DFT results

Fr2CrCl5·4H2O in C2/c, monoclinic by r²SCAN+U → total magnetic moment per atom 0.15 Bohr magnetons per atom
CoAgCuBr4 in I-4, tetragonal, -1.5% strain applied along the [110] axis by r²SCAN+rVV10 → total magnetic moment per atom 0.43 Bohr magnetons per atom
Os3ReBaSi4 in P2_1/m, monoclinic by r2SCAN → total magnetic moment per atom 0.00 Bohr magnetons per atom
V2ZnO4 in I4_1/amd, tetragonal by PBEsol → total magnetic moment per atom 0.00 Bohr magnetons per atom
Ir3RhFe6 in P2_1/m, monoclinic by r2SCAN → total magnetic moment per atom 2.29 Bohr magnetons per atom
BiLaPbO6 in P312, trigonal by r2SCAN → total magnetic moment per atom 0.00 Bohr magnetons per atom
Zr2UY3N6 in C2/m, monoclinic by r2SCAN → total magnetic moment per atom 0.00 Bohr magnetons per atom
Ga8GeO14 in Pmc21 by r2SCAN → total magnetic moment per atom 0.00 Bohr magnetons per atom
Al2Ru in I4/mmm, tetragonal by r2SCAN → total magnetic moment per atom 0.00 Bohr magnetons per atom
Bi7TlK16Cl40 in Cm, monoclinic by HSEsol → total magnetic moment per atom 0.00 Bohr magnetons per atom
PbMoF5 in C2/c by r²SCAN+U → total magnetic moment per atom 0.00 Bohr magnetons per atom
MnLa2SrO6 in Pmmn, orthorhombic by r²SCAN+U → total magnetic moment per atom 0.00 Bohr magnetons per atom
IrLaCa2 in Pnma, orthorhombic by r2SCAN → total magnetic moment per atom 0.00 Bohr magnetons per atom
InZn2Sc6 in Immm, orthorhombic by r2SCAN → total magnetic moment per atom 0.00 Bohr magnetons per atom
Al3ZnSc12 in P4/mmm, tetragonal by r2SCAN → total magnetic moment per atom 0.40 Bohr magnetons per atom
CaVF5 in P21/c by r²SCAN+U → total magnetic moment per atom 0.00 Bohr magnetons per atom